## CaCr2Al20 (Fd-3m)
r²SCAN results
EFG tensor eigenvalue V_zz for Ca: 0.00 ×10²¹ V/m²
EFG tensor eigenvalue V_zz for Cr: -1.90 ×10²¹ V/m²
EFG asymmetry (Cr): 0.00
magnitude of the Cr quadrupole coupling constant: 6.88 MHz
highest ν_NQR(Cr): 3.44 MHz

## tetragonal lead diselenide (I4/mcm)
r²SCAN+rVV10 results
EFG tensor eigenvalue V_zz for Pb: 2.91 ×10²¹ V/m²
EFG asymmetry (Pb): 0.00
EFG tensor eigenvalue V_zz for Se: 49.4 ×10²¹ V/m²
EFG asymmetry (Se): 0.08

## Sr2CeTa2N6 (I4/mmm)
r²SCAN results
EFG tensor eigenvalue V_zz for Ta: 27.2 ×10²¹ V/m²
EFG asymmetry (Ta): 0.00
magnitude of the Ta quadrupole coupling constant: 2086 MHz
highest ν_NQR(Ta): 447 MHz

## monoclinic Y3LiNa2Se6 (C2/m)
r²SCAN+rVV10 results
EFG tensor eigenvalue V_zz for Na: -0.013 ×10²¹ V/m²
EFG asymmetry (Na): 0.61
magnitude of the Na quadrupole coupling constant: 0.033 MHz
highest ν_NQR(Na): 0.017 MHz
EFG tensor eigenvalue V_zz for Li: 0.00 ×10²¹ V/m²

## BaAg8Zn4 (I4/mmm)
r²SCAN results
EFG tensor eigenvalue V_zz for Ba: 2.22 ×10²¹ V/m²
EFG asymmetry (Ba): 0.00
magnitude of the Ba quadrupole coupling constant: 12.6 MHz
highest ν_NQR(Ba): 6.32 MHz
EFG tensor eigenvalue V_zz for Zn: -1.88 ×10²¹ V/m²
EFG asymmetry (Zn): 0.66

## monoclinic HfMgLi2Se4 (P2/m)
r²SCAN results
EFG tensor eigenvalue V_zz for Mg: 0.58 ×10²¹ V/m²
EFG asymmetry (Mg): 0.07
magnitude of the Mg quadrupole coupling constant: 2.77 MHz
highest ν_NQR(Mg): 0.832 MHz
EFG tensor eigenvalue V_zz for Hf: -11.5 ×10²¹ V/m²
EFG asymmetry (Hf): 0.15

## monoclinic AcTl2LiCl6 (P2_1/c)
r²SCAN+rVV10 results
EFG tensor eigenvalue V_zz for Li: -0.015 ×10²¹ V/m²
EFG asymmetry (Li): 0.68
magnitude of the Li quadrupole coupling constant: 0.015 MHz
highest ν_NQR(Li): 0.008 MHz
EFG tensor eigenvalue V_zz for Tl: -3.94 ×10²¹ V/m²
EFG asymmetry (Tl): 0.23

## trigonal Na2SnP2O8 (P-3)
r²SCAN results
EFG tensor eigenvalue V_zz for Na: -1.84 ×10²¹ V/m²
EFG asymmetry (Na): 0.00
magnitude of the Na quadrupole coupling constant: 4.62 MHz
highest ν_NQR(Na): 2.31 MHz
EFG tensor eigenvalue V_zz for Sn: -1.77 ×10²¹ V/m²
EFG asymmetry (Sn): 0.00